Simulation summary

Hf2YN3 (space group P-3m1)
functional: PBEsol with spin–orbit coupling
relative increase in electrical resistivity with temperature at 300 K: 0.44 % per K
resistivity ρ at T = 77 K: 1.3 μΩ-cm
8 nm wire resistivity at 300 K along the best of three axes: 25 μΩ-cm
current-weighted average electron MFP ⟨ℓ⟩ at 300 K: 8.2 nm
Drude scattering time τ at 300 K: 8.1 fs
electronic part of the thermal conductivity at 300 K derived from the electrical resistivity via the W–F law: 57 W m⁻¹ K⁻¹

Ga5NiLu3 (space group P-62m)
functional: r2SCAN
relative increase in electrical resistivity with temperature at 300 K: 0.36 % per K
resistivity ρ at T = 77 K: 4.5 μΩ-cm
8 nm wire resistivity at 300 K along the best of three axes: 42 μΩ-cm
current-weighted average electron MFP ⟨ℓ⟩ at 300 K: 11 nm
Drude scattering time τ at 300 K: 19 fs
electronic part of the thermal conductivity at 300 K derived from the electrical resistivity via the W–F law: 26 W m⁻¹ K⁻¹

SnZn2Rh3 (space group P-3m1)
functional: r2SCAN
relative increase in electrical resistivity with temperature at 300 K: 0.36 % per K
resistivity ρ at T = 77 K: 0.76 μΩ-cm
8 nm wire resistivity at 300 K along the best of three axes: 22 μΩ-cm
current-weighted average electron MFP ⟨ℓ⟩ at 300 K: 47 nm
Drude scattering time τ at 300 K: 50 fs
electronic part of the thermal conductivity at 300 K derived from the electrical resistivity via the W–F law: 160 W m⁻¹ K⁻¹

CuGe (space group P63/mmc)
functional: r2SCAN
relative increase in electrical resistivity with temperature at 300 K: 0.35 % per K
resistivity ρ at T = 77 K: 2.0 μΩ-cm
8 nm wire resistivity at 300 K along the best of three axes: 19 μΩ-cm
current-weighted average electron MFP ⟨ℓ⟩ at 300 K: 8.2 nm
Drude scattering time τ at 300 K: 6.6 fs
electronic part of the thermal conductivity at 300 K derived from the electrical resistivity via the W–F law: 74 W m⁻¹ K⁻¹